Simulation summary

We ran SOGGA on orthorhombic In₅AlP₅Sb in Pmm2, no. 25 and found that its volume of the conventional unit cell (Z = 1) is 306.4 Å³ and its volume per atom is 25.54 Å³. When Ag2GeSiTe4 in Aem2 is calculated with DFT (PBEsol), the unit-cell volume is 993.4 Å³ and the number of atoms in the cell is 32. When rhombohedral MgWMoO₇ in R3, no. 146 is calculated with r2SCAN+U, the unit cell volume (hexagonal axes) is 575.7 Å³, the number of atoms in the cell is 30 and the volume per atom is 19.19 Å³. We ran HSE06 hybrid DFT on monoclinic SrPO₃F in P2₁/c, no. 14 and found that its conventional cell volume (24 atoms) is 334.6 Å³. When hexagonal ZnTe in P6₃/mmc, no. 194 is calculated with r2SCAN meta-GGA, the unit-cell volume (Z = 2) is 94.73 Å³. When rhombohedral K₂Os₂O₉ in R-3, no. 148 is calculated with r2SCAN meta-GGA, the unit cell volume (hexagonal axes) is 661.8 Å³ and the number of formula units Z is 3. When orthorhombic HgZn₃S₂Se₂ in Cmm2, no. 35 is calculated with MACE-MPA-0 (machine-learned potential), the unit cell volume (16 atoms) is 376.8 Å³ and the volume per atom is 23.55 Å³. We ran r2SCAN meta-GGA on V6WFe in Amm2 and found that its unit cell volume is 212.5 Å³ and its number of formula units Z is 2.